Computed values

| Crystal | Functional | Remark | Valence offset (film less substrate) [eV] | Conduction offset (film less substrate) [eV] |
|---|---|---|---|---|
| Cu₃NbSe₄(100) [P4̄3m]/Nd₂S₃(100) [Pnma] junction | r2SCAN+rVV10 with HSE06 band edges | 4f levels left out | 0.904 | 1.62 |
| Ba₅Sb₄(100) [Cmce]/SnO₂(110) [P4₂/mnm] junction | r2SCAN+rVV10 with HSE06 band edges | - | 2.89 | 0.752 |
| LaAlO₃(110) [Pm3̄m]/Sb₂Te₃(0001) [R3̄m] junction | r2SCAN+rVV10 with HSE06 band edges | - | -2.73 | 1.93 |
| GdGaO₃(100) [Pnma]/MgSc₂S₄(110) [Fd3̄m] junction | r2SCAN+rVV10 with HSE06 band edges | 4f levels left out | -2.62 | 0.593 |
| Pmn21 Cu2HgSiSe4(010) on Pmn21 Cu3PSe4(010) | r2SCAN+rVV10 with HSE06 band edges | - | -0.318 | -0.350 |
| SiO₂(101̄0) [P3₂21]/Sr₃V₂O₈(0001) [R3̄m] junction | r2SCAN+rVV10 with HSE06 band edges | - | -0.622 | 2.01 |
| AlGaN₂(100) [Pmc2₁] [wurtzite (11-20)]/Ba₄Sb₂O(001) [I4/mmm] junction | r2SCAN+rVV10 with HSE06 band edges | - | -2.67 | 0.77 |
| R32 Ga7Te10(01-12) on R3m BaTiO3(11-20) | r2SCAN+rVV10 with HSE06 band edges | - | 2.34 | 0.16 |
| NdScO₃(101) [Pnma]/BaTe₃(001) [P4̄2₁m] junction | r2SCAN+rVV10 with HSE06 band edges | 4f levels left out | -1.75 | 2.98 |
| LaInO₃(110) [Pnma]/AlGa₃N₄(010) [Cm] [wurtzite (11-20)] junction | r2SCAN+rVV10 with HSE06 band edges | - | -0.67 | -0.05 |
| BaSe(100) [Fm3̄m]/BaSnO₃(100) [Pm3̄m] junction | r2SCAN+rVV10 with HSE06 band edges | - | 1.72 | 1.80 |
| MgF₂(101) [P4₂/mnm]/WS₂(0001) [P6₃/mmc] junction | r2SCAN+rVV10 with HSE06 band edges | - | -4.88 | 3.25 |
| WO₃(001) [P4/nmm]/KF(100) [Fm3̄m] junction | r2SCAN+rVV10 with HSE06 band edges | - | -0.817 | -7.55 |
| AlInAs₂(100) [P4̄m2] [zincblende (110)]/Bi₂O₂Te(103) [I4/mmm] junction | r2SCAN+rVV10 with HSE06 band edges | - | -0.0346 | 1.16 |
| I4/m XeIF7(001) on I41/a CaZnF4(001) | r2SCAN+rVV10 with HSE06 band edges | - | -0.364 | -3.49 |
| MoS₂(0001) [R3m]/PbTiO₃(100) [Pm3̄m] junction | r2SCAN+rVV10 with HSE06 band edges | - | 0.30 | -0.99 |